Simulation summary

hexagonal AlInCu2O5 in P63/mmc, No. 194 / r2SCAN+D4 (remark: another spin order may be lower) / magnetic moment: 2.00 μB/formula unit
orthorhombic LaSrO2I in Cmcm, No. 63 / HSE06 / magnetic moment: 0.00 μB/formula unit
orthorhombic TiVZrHfO8 in Cmm2, No. 35 / PBE (remark: another spin order may be lower) / magnetic moment: 1.00 μB/formula unit
cubic CuV3 in Pm-3n, No. 223 / r2SCAN+rVV10 (remark: another spin order may be lower) / magnetic moment: 1.48 μB/formula unit
tetragonal InIr2Ce2 in P4/mbm, No. 127 / r2SCAN / magnetic moment: 0.00 μB/formula unit
trigonal CrCu2O2 in P-3m1, No. 164 / r2SCAN+rVV10 (remark: not the ground state) / magnetic moment: 2.71 μB/formula unit
monoclinic BiSbF6 in Pm, No. 6 / r2SCAN+rVV10 / magnetic moment: 0.00 μB/formula unit
orthorhombic CoPdSi2 in Pmmn, No. 59 / PBEsol / magnetic moment: 0.34 μB/formula unit
cubic Co4MnSc3 in Im-3m, No. 229 / r2SCAN / magnetic moment: 5.22 μB/formula unit
tetragonal Ag8Ti in I4/mmm, No. 139 / r2SCAN (remark: another spin order may be lower) / magnetic moment: 1.83 μB/formula unit
cubic AlAuZr in F-43m, No. 216 / r2SCAN / magnetic moment: 0.00 μB/formula unit
monoclinic Ni4Ta2Ca in C2/m, No. 12 / r2SCAN (remark: the magnetic order is undecided) / magnetic moment: 0.06 μB/formula unit
orthorhombic PbSbF5 in Amm2, No. 38 / PBE0 / magnetic moment: 0.00 μB/formula unit
tetragonal MgNa2Cl4 in I-42d, No. 122 / r2SCAN+rVV10 / magnetic moment: 0.00 μB/formula unit
monoclinic TaCuO3 in C2/m, No. 12 / r2SCAN+U / magnetic moment: 0.00 μB/formula unit
rhombohedral BeSiF6 in R-3, No. 148 / r2SCAN+rVV10 / magnetic moment: 0.00 μB/formula unit
orthorhombic Fe2SrB6 in Immm, No. 71 / r2SCAN / magnetic moment: 0.00 μB/formula unit
trigonal SnLa2BaTe2 in P-3m1, No. 164 / r2SCAN / magnetic moment: 0.00 μB/formula unit
trigonal GaPbLiF6 in P-31c, No. 163 / r2SCAN / magnetic moment: 0.00 μB/formula unit
orthorhombic Ru6MnTa5 in Immm, No. 71 / r2SCAN / magnetic moment: 5.90 μB/formula unit
pyrochlore Ir2La2O7 / r2SCAN / magnetic moment: 0.00 μB/formula unit
orthorhombic Al2GaBO6 in Pna21, No. 33 / r2SCAN / magnetic moment: 0.00 μB/formula unit
B20 RhGe in P213, No. 198 / r2SCAN / magnetic moment: 0.00 μB/formula unit
KBe4AlAsP3 in Imm2 / r2SCAN+rVV10 / magnetic moment: 0.00 μB/formula unit
Sc5Sn3 in P63/mcm / revPBE / magnetic moment: 0.00 μB/formula unit
D019 Mn3Ge / revPBE+D3 (remark: in its own antiferromagnetic order) / magnetic moment: 0.00 μB/formula unit
Na2ZnGeO4 in Pc / HSE06 / magnetic moment: 0.00 μB/formula unit
MnNiS4 in C2/m / vdW-DF-cx (remark: other calculations of this phase find no net moment) / magnetic moment: 2.39 μB/formula unit
Al2Ti5C3 MAX phase / PBEsol / magnetic moment: 0.00 μB/formula unit
ZnCuSn2O6 in R3 / MS2 (remark: another spin order may be lower) / magnetic moment: 1.0 μB/formula unit
spinel Ti2MnO4 / PBEsol (remark: another spin order may be lower) / magnetic moment: 3.72 μB/formula unit
cubic AlWFe2 in Fm-3m, No. 225 / r2SCAN / magnetic moment: 0.00 μB/formula unit